Calculations on the (010) surface of Zr5N2 (space group C2/c) with DFT (PBEsol) yield an electron work function of 3.45 eV.
Calculations on ZnH4P2O4 (space group Pmma) with r²SCAN+rVV10 shifted to the HSE06 gap yield an energy at which direct absorption first reaches 1 per micrometre of 5.99 eV, a calculated absorption edge offset above Eg of 0.23 eV, an energy at which direct absorption first reaches 10 per micrometre of 7.18 eV, a linear absorption coefficient (direct transitions, 589 nm) of 0.00 per μm and an ideal PCE at 0.5 μm absorber thickness (direct transitions only) of 0.0 %.
Calculations on Pt2Ta (space group Fd-3m) with DFT (PBEsol) (remark: without LO-TO splitting) yield a highest optical phonon frequency at Γ of 313 1/cm.
Calculations on Mn3LaO4 (space group Pm-3n) with DFT (PBEsol) (remark: without LO-TO splitting) yield a highest optical phonon frequency at Γ of 513 1/cm.
With r2SCAN meta-GGA, we obtain for Sr2Pt3ZnAs4 (space group P-4m2) an optical dielectric constant (real part, 633 nm) of -2.4 and an Im(ε) at 633 nm of 9.7.
With r2SCAN meta-GGA, we obtain for Tl2TiI6O18 (space group R-3) a convex hull distance ΔE_hull of 0.0 meV/atom, a crystal binding energy relative to isolated atoms of 3.23 eV atom⁻¹, a calculated density of 5.76 g/cm3 and a formation energy with SOC of -0.704 eV atom⁻¹.
Calculations on AuV (space group P4/nmm) with DFT (PBEsol) yield a frequency of the lowest Γ-point optical mode (negative values denote imaginary frequencies) of 98.63 1/cm.
With r²SCAN+SOC, we obtain for TaO2 (space group Pbca) (remark: The undoped crystal's own electrons and holes change the coefficient by 10 μV/K or more up to 10²¹ per cm³ at 300 K, up to 10²¹ at 600 K and up to 10²¹ at 900 K, and the second set's often at heavier doping and lower temperature too. Those values, of which some even have their sign reversed, hang on the overlap, and on giving electrons and holes the same relaxation time. r2SCAN can close a real gap) a σ/τ (undoped, 300 K) of 3.8 ×10¹⁸ per Ω m s, a σ/τ (undoped, 600 K) of 8.7 ×10¹⁸ per Ω m s and a σ/τ (undoped, 900 K) of 14 ×10¹⁸ per Ω m s.
Calculations on hexagonal LaBr3 (space group P63/m) (at 600 K) with r²SCAN+rVV10 yield a phonon frequency below which 50% of the heat is carried of 41 1/cm and a phonon frequency below which 90% of the heat is carried of 117 1/cm.
With r2SCAN meta-GGA, we obtain for Sm6Ge2RuS14 (space group P3) a cell volume per atom of 21.8 Å3/atom.
With PET-OMat-S (machine-learned potential), we obtain for Mn4CrNb5 (space group P4/mmm) a K0 of 205 GPa.
With r2SCAN meta-GGA, we obtain for Sn2Al3MnSc3 (space group P-62m) a magnitude of e²qQ/h at the Mn site of 3.87 MHz, a max. NQR freq. (Mn) of 1.16 MHz, an electric field gradient Vzz at Al of -2.01 ×10²¹ V/m², an asymmetry parameter of the electric field gradient at Al of 0.19, a magnitude of e²qQ/h at the Al site of 7.12 MHz and a max. NQR freq. (Al) of 2.12 MHz.